## sodium hexafluorotitanate in P321, #150, electrons
r2SCAN + spin-orbit coupling results
remark: The electrons are so heavy that they may hop rather than move in bands, which the calculation assumes
(PF/τ)_max (300 K): 0.70 ×10¹⁰ W/(m K² s)
(PF/τ)_max (600 K): 0.53 ×10¹⁰ W/(m K² s)
(PF/τ)_max (900 K): 0.39 ×10¹⁰ W/(m K² s)